Computed values

Crystal	Space group	Case	Functional	Median free path of the heat carriers [nm]	Median group speed of heat-conducting phonon modes [km/s]	Median τ_ph (heat carriers) [ps]
Ag3TaSe2S2	Cmm2	at 300 K	r²SCAN+rVV10	43	1.4	31